First-principles data

r²SCAN+rVV10 predicts that Tl2UPuSe4 in P2/m, no. 10 has a magnetic moment of 0.00 μB/atom.

r²SCAN predicts that SrRu2S5 in P2_1, no. 4 has a magnetic moment of 0.00 μB/atom.

r²SCAN+rVV10 predicts that NH4NiWSe4 in P1, no. 1 has a magnetic moment of 0.00 μB/atom.

PBEsol gives Co2IrNi3Ga2 in P-4m2, no. 115 (-0.75% (001) biaxial strain) a magnetic moment of 0.52 μB/atom.

HSE06 predicts that InGa4N5 in Cmc2_1, no. 36 has a magnetic moment of 0.00 μB/atom.

r²SCAN predicts that Rb6Au2O in P2_1/c, no. 14 has a magnetic moment of 0.04 μB/atom.

r²SCAN gives FeRh3 in P63/mmc (remark: not the ground state) a magnetic moment of 1.06 μB/atom.

r²SCAN+U gives LiFePuO6 in P4_2nm, no. 102 a magnetic moment of 0.56 μB/atom.

LDA gives infinite-layer LaNiO2 (remark: in its own antiferromagnetic order) a magnetic moment of 0.00 μB/atom.

r²SCAN gives Zr3Ti3NiSb2 in P-62m, no. 189 a magnetic moment of 0.00 μB/atom.

r²SCAN+rVV10 predicts that Cd2AsBr in I-42d, no. 122 has a magnetic moment of 0.00 μB/atom.

MS0 predicts that NaRhF6 in R-3 has a magnetic moment of 0.25 μB/atom.